{"compound": "Ti5Ag3", "space_group": "P-4m2", "method": "DFT (r2SCAN)", "conventional cell volume (Z = 1) [Å³]": 135.0}
{"compound": "δ-TiU2", "method": "DFT (r2SCAN)", "conventional cell volume (Z = 1) [Å³]": 54.39}
{"compound": "tetragonal PtRh", "space_group": "P4/nmm, tetragonal", "method": "DFT-PBEsol", "conventional cell volume [Å³]": 57.07, "number of atoms in the cell": 4}
{"compound": "hcp Mg", "method": "PW91", "conventional cell volume [Å³]": 45.75, "number of atoms in the cell": 2}
{"compound": "hexagonal AlMnB4", "space_group": "P6/mmm, hexagonal", "method": "DFT (r2SCAN)", "conventional cell volume [Å³]": 50.34, "number of formula units Z": 1}
{"compound": "orthorhombic AlB2N3", "space_group": "Cmc2_1, orthorhombic", "method": "SevenNet-l3i5 (machine-learned potential)", "conventional cell volume (Z = 4) [Å³]": 174.8}
{"compound": "monoclinic Cd2MgSr2", "space_group": "C2/m, monoclinic", "method": "DFT (r2SCAN)", "conventional cell volume (Z = 2) [Å³]": 335.7, "volume per atom [Å³]": 33.57}
{"compound": "monoclinic Ta3Te5", "space_group": "C2/m, monoclinic", "method": "r2SCAN+rVV10", "conventional cell volume (Z = 16) [Å³]": 3393}
{"compound": "monoclinic Rb2GeCl4", "space_group": "C2/m, monoclinic", "method": "PET-OMat-S (machine-learned potential)", "conventional cell volume [Å³]": 433.6, "number of atoms in the cell": 14}
{"compound": "orthorhombic Ga5Rh3La2", "space_group": "Ibam, orthorhombic", "method": "DFT (r2SCAN)", "conventional cell volume [Å³]": 756.4, "number of atoms in the cell": 40}
{"compound": "cubic Pd6Ce6P17", "space_group": "I-43m, cubic", "method": "DFT (r2SCAN)", "conventional cell volume (58 atoms) [Å³]": 1126}
{"compound": "triclinic GeO2", "space_group": "P1, triclinic", "method": "rigid-ion Morse (force field)", "conventional cell volume (Z = 4) [Å³]": 268.4}